Calculated properties

When tetragonal TaTiSe [P4/nmm, No. 129] is calculated with Meep, on r2SCAN, the extinction ratio of the wire grid at 365 nm is 29.0 dB and the transmittance of the wire-grid polariser at a wavelength of 365 nm is 65 %.
When β-iron(II) molybdate is calculated with Meep, on r2SCAN+U with the gap of HSE06, the extinction ratio of the wire grid at 365 nm is 2.2 dB and the transmittance of the wire-grid polariser at a wavelength of 365 nm is 90 %.
We ran Meep, on r2SCAN+rVV10 with the gap of HSE06 on zinc-blende InSb [F-43m] and found that its extinction ratio of the wire grid at 365 nm is 33.1 dB and its transmittance of the wire-grid polariser at a wavelength of 365 nm is 62 %.
When monoclinic CuAgS3 [C2/c, No. 15] is calculated with Meep, on r2SCAN, the extinction ratio of the wire grid at 365 nm is 8.7 dB and the transmittance of the wire-grid polariser at a wavelength of 365 nm is 78 %.
When pyrolusite (manganese dioxide) (gap: G0W0, wavelength: 365, period: 100, width: 30, height: 150) is calculated with Meep, on r2SCAN+U with the gap of VASP's G₀W₀@r2SCAN, the extinction ratio of the wire grid at 365 nm is 33.8 dB and the transmittance of the wire-grid polariser at a wavelength of 365 nm is 63 %.
We ran Meep, on r2SCAN on trigonal CrTiAs2 [P-3m1, No. 164] and found that its extinction ratio of the wire grid at 365 nm is 29.6 dB and its transmittance of the wire-grid polariser at a wavelength of 365 nm is 65 %.
We ran Meep, on r2SCAN+U with the gap of HSE06 on tetragonal VTaO4 [I41md, No. 109] and found that its extinction ratio of the wire grid at 365 nm is 4.1 dB and its transmittance of the wire-grid polariser at a wavelength of 365 nm is 85 %.
When La6Al14Sn20Sb19 [P-3m1] (gap: HSE06, wavelength: 365, period: 100, width: 30, height: 150) is calculated with Meep, on r2SCAN, the extinction ratio of the wire grid at 365 nm is 54.6 dB and the transmittance of the wire-grid polariser at a wavelength of 365 nm is 59 %.